First-principles data

r²SCAN gives MgAl$_4$ [#71] a unscreened plasma energy of free electrons of 10.44 eV, a least unscreened plasma energy over polarisations of 10.10 eV, a lowest plasmon of 14.95 eV, a plasmonic quality −ε1/ε2 at 633 nm of 1.8, a sunlight absorbed by an opaque piece of 11 % and a daylight through a 10 nm film of 9 %.
GGA-PBEsol predicts that the (110) surface of TiAuAl [I4mm] (8.3 Å film) has a calculated band gap of 0.0 eV.
r²SCAN predicts that triclinic magnesium pyroborate (at 300 K) has a median free path (heat carriers) of 34 nm, a median speed (heat carriers) of 4.6 km/s and a median lifetime (heat carriers) of 6.7 ps.
r²SCAN gives Bi$_6$GaO$_{12}$ [#148] a net spin moment (with spin-orbit coupling) of 1.76 μB per formula unit.
MS-PBEl gives the (100) nickel bismuthide surface [#63] (5.5 Å film) a work function of 4.1 eV.
r²SCAN gives GdURu$_2$ [#123] a field gradient Vzz (Gd) of -5.33 ×10²¹ V/m², a field gradient's asymmetry (Gd) of 0.00, a quadrupole coupling size (Gd) of 164 MHz, a highest NQR line (Gd) of 81.8 MHz, a field gradient Vzz (Ru) of 0.90 ×10²¹ V/m² and a field gradient's asymmetry (Ru) of 0.00.
r²SCAN predicts that the 99Ru Mössbauer spectrum of YRu2B2 [Fddd] has an isomer shift against Ru metal (Ru) of 0.02 mm/s, a quadrupole coupling (Ru) of 0.83 mm/s, a field gradient Vzz (Ru) of 10.7 ×10²¹ V/m² and a field gradient's asymmetry (Ru) of 0.72.
TM predicts that Ta$_3$P$_5$ [#63] (+1.5% biaxial strain in the (010) plane) (remark: doubtful: this method may have relaxed the cell to another structure than the given one) has a volume of 17 Å³ per atom.
r²SCAN predicts that YIn$_2$ [#141] has a shear modulus of 34.1 GPa, a Young's modulus of 85.9 GPa, a Poisson ratio of 0.26, a density of 6.94 g/cm³, a hydrostatic bulk modulus of 59.8 GPa and a universal anisotropy index of 0.37.
r²SCAN gives (10-11)-oriented Ti$_5$Si$_3$ contact on (001)-oriented silicon, with sulfur substituted for silicon at the interface (0.56×10¹⁴ per cm²) (remark: another sort of site lies lower; the contact is strongly strained; an idealized interface; this method failed its lab check) a segregation energy (from the interior of Si) of -2.93 eV and a segregation energy (from the interior of Ti5Si3) of -0.22 eV.
HSE gives Zn$_5$SnSi [#123] an energy of formation of 0.2 eV per atom.
r²SCAN+rVV10 gives W$_2$Te$_3$Se [#187] a hole mass (in the ab plane) of 0.50 m_e and a hole mass (along c) of 24 m_e.
r²SCAN+rVV10 predicts that K$_2$Eu$_2$BiSb [#99] has an energy of formation of -0.8 eV per atom.
r²SCAN gives Ti$_2$Pd$_9$In [#123] a calculated band gap of 0.0 eV.
SevenNet-0+D3(BJ) (machine-learned potential) gives CdMnS$_2$ [#160] (remark: not the ground state) a lowest optical phonon at the zone centre (negative if imaginary) of 54.20 cm⁻¹.
r²SCAN gives La$_2$PtCu$_2$ [#12] a states at the Fermi level per eV per atom of its element (La 5d) of 0.88, a states at the Fermi level per eV per atom of its element (La 4f) of 0.082, a states at the Fermi level per eV per atom of its element (Pt 5d) of 0.13 and a states at the Fermi level per eV per atom of its element (Cu 3d) of 0.070.
HSE predicts that C32H28N6NiO4 [P-1] has a calculated band gap of 4.0 eV.
CAM-B3LYP gives cobalt(II) titanate [#148] (on the r2SCAN+U structure) a calculated least direct gap of 7.00 eV.
r²SCAN with spin–orbit coupling gives positive charge carriers (holes) in Ag$_9$BS$_6$ [#1] (remark: The undoped crystal's own electrons and holes change the coefficient by 10 μV/K or more up to 10¹⁸ per cm³ at 600 K and up to 10¹⁹ at 900 K, and the second set's often at heavier doping and lower temperature too. Those values, of which some even have their sign reversed, hang on the gap, and on giving electrons and holes the same relaxation time. r2SCAN usually makes a gap too narrow. HSE06 gives these bands a gap of 1.17 eV) a Seebeck coefficient at 300 K (doping 1e+18 per cm³) of 614 μV/K, a Seebeck coefficient at 300 K (doping 1e+19 per cm³) of 418 μV/K, a Seebeck coefficient at 300 K (doping 1e+20 per cm³) of 232 μV/K and a Seebeck coefficient at 300 K (doping 1e+21 per cm³) of 94 μV/K.
r²SCAN predicts that the (0001) Cu$_2$Cr$_3$GeS$_8$ surface [#166] (top layer Cu, then 3 S) has a work function of 6.0 eV.
r²SCAN+rVV10 predicts that Y$_3$BiS$_6$ [#148] (at 600 K) has a frequency below which heat is carried (50%) of 32 cm-1 and a frequency below which heat is carried (90%) of 111 cm-1.
r²SCAN gives Rb2SrCd2O4 [C2/m] a mean Bader charge (Rb) of 0.81 e, a mean Bader charge (Sr) of 1.57 e, a mean Bader charge (Cd) of 1.04 e and a mean Bader charge (O) of -1.32 e.
WC gives Be2Ge2P3Bi [C2] (remark: doubtful: the gap is so narrow that the bands may be inverted) a mean electron mass of 0.30 electron masses.
r²SCAN predicts that SrAg$_2$Al [#62] has a field gradient Vzz (Sr) of 3.34 ×10²¹ V/m², a field gradient's asymmetry (Sr) of 0.65, a quadrupole coupling size (Sr) of 24.6 MHz, a highest NQR line (Sr) of 3.96 MHz, a field gradient Vzz (Ag) of 10.6 ×10²¹ V/m² and a field gradient's asymmetry (Ag) of 0.96.